DFT results

We ran r2SCAN on MgZr6Zn5 in Immm and found that its energy above hull is 28 meV/atom, its cohesive energy is 3.85 eV/atom, its states at Fermi level is 0.22 per eV per atom, its unenhanced Sommerfeld coefficient is 6.1 mJ/(mol K²) and its density is 6.60 g/cm³.
When Ti9ZnAl2 in P4/mmm is calculated with r2SCAN, the energy above hull is 22 meV/atom, the cohesive energy is 4.45 eV/atom, the states at Fermi level is 0.89 per eV per atom, the unenhanced Sommerfeld coefficient is 25.3 mJ/(mol K²) and the density is 4.63 g/cm³.
We ran r2SCAN+rVV10 on Ce4TlS8 in C2/m, monoclinic and found that its energy above hull is 167 meV/atom, its cohesive energy is 5.22 eV/atom, its states at Fermi level is 0.84 per eV per atom, its unenhanced Sommerfeld coefficient is 25.9 mJ/(mol K²), its density is 4.10 g/cm³ and its formation energy with spin-orbit coupling is -1.797 eV/atom.
When VHfSe2S2 in P3m1, trigonal ((4+4) SL) is calculated with PBEsol+DMFT, the electronic heat capacity coefficient γ is 33.762 mJ/(mol K²).
We ran r2SCAN on Ni2CoTi3 in P4/mmm, tetragonal and found that its energy above hull is 47 meV/atom, its cohesive energy is 5.04 eV/atom, its states at Fermi level is 0.86 per eV per atom, its unenhanced Sommerfeld coefficient is 12.18 mJ/(mol K²) and its density is 6.61 g/cm³.
We ran r2SCAN on Ag3Sn with 5/18 substitution of Ag atoms by Au and 1/6 substitution of Sn atoms by Sb and found that its volume change on forming from the elements is -5.55 %, its heat of formation is -0.0358 eV/atom and its energy above competing phases is 0.045 eV/atom.
When a (100)-cut slab of GaNi4Pt4 (thickness t ≈ 8 Å (ordered-cell indices), Au substitution at the outermost Ni sites) is calculated with PBEsol+DMFT, the electronic heat capacity coefficient γ is 27.450 mJ/(mol K²).
We ran PBEsol+DMFT on Sc4HfTiIn6 in I4/mmm and found that its electronic heat capacity coefficient γ is 34.56 mJ/(mol K²).
When AgBiRuO4 in Pnma is calculated with PET-OMat, harmonic, on a structure that the potential relaxed and DFT didn't, the ratio of the lowest phonon gap's upper edge to its lower (1 if there is no gap) by a learned potential is 1.05, the zero-point energy by a learned potential is 48.4 meV per atom and the vibrational entropy at 298 K by a learned potential is 198.8 J/(mol K).
When BiGeSbO6 in P-31c, trigonal is calculated with r2SCAN, the isochoric heat capacity (50 K) is 29.7 J/(mol K), the isochoric heat capacity (100 K) is 67.5 J/(mol K), the isochoric heat capacity (200 K) is 130.5 J/(mol K), the isochoric heat capacity (298 K) is 167.4 J/(mol K), the isochoric heat capacity (600 K) is 207.0 J/(mol K) and the isochoric heat capacity (1000 K) is 217.8 J/(mol K).
When RhNi3Si4 in Pm, monoclinic is calculated with r2SCAN, the energy above hull is 4 meV/atom, the cohesive energy is 5.32 eV/atom, the states at Fermi level is 0.24 per eV per atom, the unenhanced Sommerfeld coefficient is 4.56 mJ/(mol K²) and the density is 6.52 g/cm³.
We ran PBEsol+DMFT on PdTiTe4 in P-3m1, trigonal and found that its electronic heat capacity coefficient γ is 8.478 mJ/(mol K²).
When NbTi2B4 in Imm2, orthorhombic (double counting: fixed, bands: r2scan, kelvin: 600) is calculated with r2SCAN+DMFT at 600 K with a fixed double counting, the magnetic ions' share of the states at the poorer edge of the gap by DMFT, taken as 0 if there is no gap or a wide band sets it is 0.00 % and the electronic heat capacity coefficient by DMFT is 4.76 mJ/(mol K²).
We ran PBEsol+DMFT at 600 K with a fixed double counting on Ni7La12 in Im-3, cubic (double counting: fixed, bands: pbesol, kelvin: 600) and found that its magnetic ions' share of the states at the poorer edge of the gap by DMFT, taken as 0 if there is no gap or a wide band sets it is 0.00 % and its electronic heat capacity coefficient by DMFT is 53 mJ/(mol K²).
When Ni5Rh3 in I-4m2, tetragonal is calculated with PBEsol+DMFT, the electronic heat capacity coefficient γ is 68.336 mJ/(mol K²).
When Zn2ZrO4 in Pc is calculated with PET-MAD, harmonic, on a structure that the potential relaxed and DFT didn't, the ratio of the lowest phonon gap's upper edge to its lower (1 if there is no gap) by a learned potential is 1, the zero-point energy by a learned potential is 63.7 meV per atom and the vibrational entropy at 298 K by a learned potential is 139.3 J/(mol K).
We ran r2SCAN on Zn2Ag10Ca in Fmmm, orthorhombic and found that its energy above hull is 15 meV/atom, its cohesive energy is 2.69 eV/atom, its states at Fermi level is 0.29 per eV per atom, its unenhanced Sommerfeld coefficient is 8.8 mJ/(mol K²) and its density is 8.76 g/cm³.
When Sc2ZrO in P63/mmc is calculated with r2SCAN, the energy above hull is 33 meV/atom, the cohesive energy is 5.73 eV/atom, the states at Fermi level is 0.61 per eV per atom, the unenhanced Sommerfeld coefficient is 5.72 mJ/(mol K²) and the density is 4.70 g/cm³.
When CdRh2Sr2 in Immm, orthorhombic is calculated with r2SCAN, the energy above hull is 0.0 meV/atom, the cohesive energy is 3.44 eV/atom, the states at Fermi level is 0.56 per eV per atom, the unenhanced Sommerfeld coefficient is 6.60 mJ/(mol K²) and the density is 6.82 g/cm³.
We ran r2SCAN on Sr2ZnAl in Amm2 and found that its energy above hull is 32 meV/atom, its cohesive energy is 2.36 eV/atom, its states at Fermi level is 0.73 per eV per atom, its unenhanced Sommerfeld coefficient is 6.84 mJ/(mol K²) and its density is 3.43 g/cm³.
When RuMg2LaBa in P4/mmm, tetragonal is calculated with r2SCAN, the energy above hull is 30 meV/atom, the cohesive energy is 3.28 eV/atom, the states at Fermi level is 0.79 per eV per atom, the unenhanced Sommerfeld coefficient is 9.30 mJ/(mol K²) and the density is 4.70 g/cm³.
When AuPtSr2P2 in P-6m2, hexagonal is calculated with r2SCAN, the energy above hull is 11 meV/atom, the cohesive energy is 4.39 eV/atom, the states at Fermi level is 0.19 per eV per atom, the unenhanced Sommerfeld coefficient is 2.64 mJ/(mol K²), the density is 7.72 g/cm³ and the formation energy with spin-orbit coupling is -1.141 eV/atom.
When NiTaHf2Si4 in Pmm2, orthorhombic is calculated with PBEsol+DMFT, the electronic heat capacity coefficient γ is 10.624 mJ/(mol K²).
We ran PBEsol+DMFT on ZrV5 in P2/m and found that its electronic heat capacity coefficient γ is 40.980 mJ/(mol K²).
When In2CuAsTe2 in I-4m2, tetragonal is calculated with r2SCAN+rVV10, the isochoric heat capacity (50 K) is 64.2 J/(mol K), the isochoric heat capacity (100 K) is 111.0 J/(mol K), the isochoric heat capacity (200 K) is 138.0 J/(mol K), the isochoric heat capacity (298 K) is 144.0 J/(mol K), the isochoric heat capacity (600 K) is 148.2 J/(mol K) and the isochoric heat capacity (1000 K) is 149.4 J/(mol K).
We ran PBEsol+DMFT on VTa2CN2 in Cm, monoclinic (using the Ta2NbCN2 cell parameters) and found that its electronic heat capacity coefficient γ is 10.338 mJ/(mol K²).
We ran PBEsol+DMFT on Ga2PdPt3Y2 in P3m1, trigonal and found that its electronic heat capacity coefficient γ is 9.280 mJ/(mol K²).
When MgSeO4 in Cmce is calculated with r2SCAN, the isochoric heat capacity (50 K) is 16.2 J/(mol K), the isochoric heat capacity (100 K) is 47.4 J/(mol K), the isochoric heat capacity (200 K) is 87.0 J/(mol K), the isochoric heat capacity (298 K) is 108.0 J/(mol K), the isochoric heat capacity (600 K) is 134.4 J/(mol K) and the isochoric heat capacity (1000 K) is 143.4 J/(mol K).
When ordered Hf0.5Zr0.5C in P4/mmm, tetragonal is calculated with r2SCAN, the energy above hull is 5 meV/atom, the cohesive energy is 7.86 eV/atom, the states at Fermi level is 0.12 per eV per atom, the unenhanced Sommerfeld coefficient is 0.56 mJ/(mol K²), the density is 9.54 g/cm³ and the formation energy with spin-orbit coupling is -1.040 eV/atom.
We ran PBEsol+DMFT on Al4NiRh2 in R-3m, rhombohedral and found that its electronic heat capacity coefficient γ is 4.963 mJ/(mol K²).
When AlCoRuTa in Pmmm, orthorhombic (using the TaRuCoCu cell parameters) is calculated with PBEsol+DMFT, the electronic heat capacity coefficient γ is 5.560 mJ/(mol K²).
We ran r2SCAN on Au5Eu in P6/mmm, hexagonal and found that its energy above hull is 4 meV/atom, its cohesive energy is 3.69 eV/atom, its states at Fermi level is 0.41 per eV per atom, its unenhanced Sommerfeld coefficient is 5.76 mJ/(mol K²), its density is 14.97 g/cm³ and its formation energy with spin-orbit coupling is -0.487 eV/atom.